formula; space group; theory; result
NdMg5Ni; Cmcm; DFT-PBEsol; "crystallographic density Dx 3.59 g/cm³; formation energy ΔEcp relative to the most competing phases 6 meV atom⁻¹; total density of states (TDOS) at EF 0.45 per eV per atom"
ordered Ta5Mo0.5W0.5; C2/m; DFT-r2SCAN; "a 5.710 angstrom; b lattice parameter 9.223 angstrom; lattice constant c 8.504 angstrom; crystallographic density Dx 16.42 g/cm³; ⟨dNN⟩ 2.800 angstrom; angle between the a and c axes of the conventional cell 109.4 degrees"